First-principles data

Fr4PtO4 in I4/m, No. 87 by r2SCAN+rVV10 → average QTAIM charge of Fr 0.83 e, average QTAIM charge of Pt 1.15 e, average QTAIM charge of O -1.12 e